1. NiCrTe4 (C2/m): r2SCAN+rVV10 elastic stiffness C11 48.8 GPa, elastic stiffness C12 24.0 GPa, elastic stiffness C13 40.4 GPa, elastic stiffness C22 89.8 GPa, elastic stiffness C23 38.0 GPa, elastic stiffness C33 56.3 GPa